Computed values

compound; symmetry; method; remark; result
titanium pyroarsenate; C2/c; DFT-r2SCAN; without LO-TO splitting; top optical phonon 1009 cm-1
Nb4GaTe4Se4; F-43m; r2SCAN+rVV10; -; "elastic constant (C11) 96.5 GPa; elastic constant (C12) 43.2 GPa; elastic constant (C44) 28.7 GPa"
ZnSrBa; I4mm; DFT-r2SCAN; -; "interband ε2 (3 eV) 4.3; interband ε2 (5 eV) 3.3"
CuCaF6; P-1; DFT-r2SCAN; -; "elastic constant (C45) -6.4 GPa; elastic constant (C46) 3.0 GPa; elastic constant (C56) 6.8 GPa"